DFT results

## YCsP2O7 [No. 14]
the static χ⁽²⁾, static, by perturbation theory results
directional maximum of static d_SHG for like polarizations: 0.00 pm/V
d_powder(ω = 0): 0.00 pm/V